ordered Hf0.2Zr0.8N in R-3m by PET-MAD-S 1.6 (machine-learned potential) -> cell volume (hexagonal axes) 362.0 Å³, number of atoms in the cell 30, volume per atom 12.07 Å³